Simulation summary

## Ni6La3P5 (Pmmn)
r2SCAN results
energy above the ground-state hull: 87 meV per atom
E_coh: 5.05 eV/atom
total density of states (TDOS) at EF: 0.67 per eV per atom
bare electronic specific heat coefficient γ: 22.0 mJ/(mol K²)
ρ_calc: 6.87 g cm⁻³

## ordered Ti3In0.5Al0.5 (P-6m2)
r2SCAN results
energy above the ground-state hull: 16 meV per atom
E_coh: 4.49 eV/atom
total density of states (TDOS) at EF: 0.42 per eV per atom
bare electronic specific heat coefficient γ: 4.00 mJ/(mol K²)
ρ_calc: 5.12 g cm⁻³

## CoPt3Al12 (P4/mmm)
PBEsol+DMFT results
electronic specific heat coefficient Cel/T: 20.78 mJ/(mol K²)

## GaFe3 (Cmcm)
PBEsol+DMFT results
electronic specific heat coefficient Cel/T: 85.92 mJ/(mol K²)